r²SCAN predicts that Ru7IrO16(0 1 1) [Immm, No. 71] (top layer a half-occupied layer of RuO2, then O, Ru, O, RuO2, O, Ru, O and IrO2) has an out-of-plane displacement of outer oxygen atoms (positive away from the slab centre) of 0.27 angstrom and an out-of-plane displacement of outer ruthenium atoms (positive away from the slab centre) of -0.22 angstrom.

r2SCAN+rVV10 gives the (111) surface of Rb2PdI6 [Fm-3m] (ending in RbI3 over Pd) an out-of-plane displacement of outer iodine atoms (positive away from the slab centre) of 0.01 angstrom and an out-of-plane displacement of outer rubidium atoms (positive away from the slab centre) of -0.27 angstrom.

r²SCAN predicts that Sr3Pd2Ag2Ge4(1 0 0) [Immm, No. 71] (top layer Sr3Pd2Ag2Ge4, then Sr3Pd2Ag2Ge4) has an out-of-plane displacement of outer silver atoms (positive away from the slab centre) of 0.11 angstrom, an out-of-plane displacement of outer germanium atoms (positive away from the slab centre) of 0.05 angstrom and an out-of-plane displacement of outer palladium atoms (positive away from the slab centre) of -0.28 angstrom.

r2SCAN+rVV10 predicts that AgGeSeS2(1 0 0) [C2/m, No. 12] (top layer S, then S and Ag) has an out-of-plane displacement of outer sulfur atoms (positive away from the slab centre) of 0.06 angstrom.

r²SCAN gives Ti7P4(1 0 0) [C2/m, No. 12] (top layer Ti, then Ti and TiP) an out-of-plane displacement of outer titanium atoms (positive away from the slab centre) of -0.06 angstrom.

r²SCAN predicts that YTi2O5(1 1 1) [Pmmn, No. 59] (top layer O, then O, O and TiO) has an out-of-plane displacement of outer oxygen atoms (positive away from the slab centre) of -0.48 angstrom.

r²SCAN predicts that the (102) surface of BiCuOSe [P4/nmm] (ending in CuO over Se) has an out-of-plane displacement of outer oxygen atoms (positive away from the slab centre) of -0.18 angstrom and an out-of-plane displacement of outer copper atoms (positive away from the slab centre) of -0.72 angstrom.

r²SCAN predicts that the (10-10) surface of hcp Re [P63/mmc] (ending in Re over Re) has an out-of-plane displacement of outer rhenium atoms (positive away from the slab centre) of -0.13 angstrom.

r2SCAN+rVV10 predicts that DySI(0 1 3) [Pmmn, No. 59] (top layer I, then S and Dy) has an out-of-plane displacement of outer iodine atoms (positive away from the slab centre) of -0.05 angstrom.

r²SCAN gives La6N3SeS2(1 1 -2) [C2/m, No. 12] (top layer 3 La, then N3SeS2) an out-of-plane displacement of outer lanthanum atoms (positive away from the slab centre) of -0.12 angstrom.

r²SCAN predicts that Lu2ZnO4(3 1 1) [C2/m, No. 12] (top layer 2 Lu, then ZnO4) has an out-of-plane displacement of outer lutetium atoms (positive away from the slab centre) of -0.30 angstrom.

r²SCAN gives monoclinic lanthanum monosilicate(1 0 0) (top layer O, then La) an out-of-plane displacement of outer oxygen atoms (positive away from the slab centre) of -0.33 angstrom.

r²SCAN predicts that GdFe4Al8(1 1 0) [I4/mmm, No. 139] (top layer a half-occupied layer of Fe, then 2 Al) has an out-of-plane displacement of outer iron atoms (positive away from the slab centre) of -0.17 angstrom.

r2SCAN+rVV10 predicts that the (110) surface of Rb2PuO2Cl4 [C2/m] (ending in Cl over Rb) has an out-of-plane displacement of outer chlorine atoms (positive away from the slab centre) of 0.07 angstrom.

r²SCAN predicts that NiPdAs(10-10) [P-62m, No. 189] (top layer Pd, then As) has an out-of-plane displacement of outer palladium atoms (positive away from the slab centre) of -0.24 angstrom.

r²SCAN predicts that BaFe2P2(1 0 1) [I4/mmm, No. 139] (top layer P, then Fe) has an out-of-plane displacement of outer phosphorus atoms (positive away from the slab centre) of -0.03 angstrom.

r²SCAN predicts that rock-salt thulium monoarsenide(1 1 0) [Fm-3m, No. 225] (top layer TmAs, then TmAs) has an out-of-plane displacement of outer thulium atoms (positive away from the slab centre) of -0.21 angstrom and an out-of-plane displacement of outer arsenic atoms (positive away from the slab centre) of 0.09 angstrom.

r2SCAN+rVV10 gives the (100) surface of RbPrTe4 [P4/nbm] (ending in 2 Te over RbPr) an out-of-plane displacement of outer tellurium atoms (positive away from the slab centre) of 0.06 angstrom.

r²SCAN gives LaYPt2Ga2(10-10) [P-3m1, No. 164] (top layer a half-occupied layer of LaY, then PtGa) an out-of-plane displacement of outer yttrium atoms (positive away from the slab centre) of -0.75 angstrom and an out-of-plane displacement of outer lanthanum atoms (positive away from the slab centre) of -0.55 angstrom.

r2SCAN+rVV10 gives the (1 0 0) facet of tantalum trisulphide (TaS3) [C2/m, No. 12] (top layer 2 S, then 2 S and 2 S) an out-of-plane displacement of outer sulfur atoms (positive away from the slab centre) of 0.01 angstrom.

r²SCAN gives Mg2Ir2Ge(0 0 1) [Immm, No. 71] (top layer Mg, then Ir2Ge) an out-of-plane displacement of outer magnesium atoms (positive away from the slab centre) of -0.25 angstrom.

r²SCAN gives Fe2CuGe2(0 0 1) [Pmma, No. 51] (top layer a half-occupied layer of Cu, then Fe) an out-of-plane displacement of outer copper atoms (positive away from the slab centre) of -0.49 angstrom.

r²SCAN predicts that L10 VRh(1 0 1) (top layer VRh, then VRh) has an out-of-plane displacement of outer rhodium atoms (positive away from the slab centre) of -0.05 angstrom and an out-of-plane displacement of outer vanadium atoms (positive away from the slab centre) of -0.13 angstrom.

r²SCAN predicts that NaCl-type potassium hydride(1 0 0) (top layer KH, then KH) has an out-of-plane displacement of outer potassium atoms (positive away from the slab centre) of -0.02 angstrom and an out-of-plane displacement of outer hydrogen atoms (positive away from the slab centre) of -0.04 angstrom.